First-principles data

| formula | symmetry | method | result |
|---|---|---|---|
| TiRu2IrAl2 | Cmmm | hybrid DFT (HSE06) | unit-cell volume (Z = 2) 162.7 Å³ |
| Hg4In3 | P-1 | DFT (r2SCAN) | unit-cell volume (7 atoms) 184.9 Å³ |
| Mg3RuPd2Ge3 | P-62m | DFT (r2SCAN) | unit-cell volume (9 atoms) 144.5 Å³ |
| TaO2 | P-3m1 | rev-vdW-DF2 | unit-cell volume 37.82 Å³; number of atoms in the cell 3; volume per atom 12.61 Å³ |
| Cs2KTlO3 | C2/m | r²SCAN+rVV10 | unit-cell volume 649.3 Å³; number of formula units Z 4 |
| cubic KCdF3 | - | DFT (PBEsol) | unit-cell volume (5 atoms) 84.07 Å³ |
| La3SeO3 | R-3 | SevenNet-l3i5 (machine-learned potential) | unit-cell volume (hexagonal axes, 42 atoms) 950.1 Å³ |
| Si2CGe | P-4m2 | DFT (PBEsol) | unit-cell volume 59.54 Å³; number of formula units Z 1 |
| SrCuIO6 | R3 | r²SCAN+rVV10 | unit-cell volume (hexagonal axes, 27 atoms) 379.9 Å³; volume per atom 14.07 Å³ |
| hexagonal MgB2 | - | HSEsol | unit-cell volume (Z = 1) 28.23 Å³ |
| Y3Mg2Ga | C2/m | DFT (r2SCAN) | unit-cell volume 307.6 Å³; number of atoms in the cell 12; volume per atom 25.64 Å³ |
| Zr5Cu2In | I4/mmm | DFT (PBEsol) | unit-cell volume (16 atoms) 304.5 Å³; volume per atom 19.03 Å³ |
| Ga2Al2As2PSb | P2 | DFT (r2SCAN) | unit-cell volume 189.4 Å³; number of atoms in the cell 8 |
| NaMoN2 | P63/mmc | DFT (r2SCAN) | unit-cell volume (Z = 2) 87.44 Å³ |
| La4B2O4N | Cm | SevenNet-l3i5 (machine-learned potential) | unit-cell volume (22 atoms) 320.2 Å³ |
| LiGdO2 | Cmc21 | DFT (r2SCAN) | unit-cell volume (16 atoms) 180.6 Å³ |
| Nb2MoCo9 | P63mc | DFT (PBE) | unit-cell volume (24 atoms) 295.2 Å³ |
| CoB | Cmcm | SCAN+rVV10 | unit-cell volume (8 atoms) 60.27 Å³ |
| PbYBiO6 | P312 | DFT (r2SCAN) | unit-cell volume (9 atoms) 128.8 Å³; volume per atom 14.31 Å³ |
| AuHg2InS4 | Pmn21 | MACE-MPA-0+D3(BJ) (machine-learned potential) | unit-cell volume (16 atoms) 398.4 Å³; volume per atom 24.90 Å³ |
| Pa2Mo2O11 | P-1 | DFT (r2SCAN) | unit-cell volume (Z = 1) 221.4 Å³ |
| BaFeSi4O10 | P4/ncc | hybrid DFT (HSE06) | unit-cell volume (64 atoms) 926.7 Å³; volume per atom 14.48 Å³ |
| K2OsO2Br3Cl | Fmm2 | DFT (PBEsol) | unit-cell volume (36 atoms) 931.5 Å³; volume per atom 25.87 Å³ |
| CaPb2F6 | P-3m1 | hybrid DFT (HSE06) | unit-cell volume (Z = 1) 146.8 Å³ |
| PbGe3S2Se2 | Imm2 | rev-vdW-DF2 | unit-cell volume (16 atoms) 376.4 Å³ |
| Mg2ZrO4 | C2/m | DFT (r2SCAN) | unit-cell volume 180.6 Å³; number of formula units Z 2 |
| WTiC | R3m | DFT (PBE) | unit-cell volume (hexagonal axes) 114.9 Å³; number of formula units Z 3 |
| CuSnBi | R-3m | DFT (r2SCAN) | unit-cell volume (hexagonal axes) 440.8 Å³; number of formula units Z 6 |
| Ga2Se2S3 | Cm | hybrid DFT (HSE06) | unit-cell volume 331.5 Å³; number of atoms in the cell 14 |
| fluorite-type SnO2 | - | vdW-DF-cx | unit-cell volume (12 atoms) 136.8 Å³ |
| ZnC4N2H4I2 | P21/m | r²SCAN+rVV10 | unit-cell volume (26 atoms) 426.4 Å³; volume per atom 16.40 Å³ |
| BaCaAg2SeTeF2 | Imm2 | DFT (PBEsol) | unit-cell volume 676.0 Å³; number of atoms in the cell 32; volume per atom 21.13 Å³ |